DFT results

tetragonal TmCu2Si2 (I4/mmm), (112) surface | r2SCAN | surface energy per unit area 1.6 J/m²
ThSe (Fm-3m), (100) surface | r²SCAN+rVV10 | surface energy per unit area 0.9 J/m²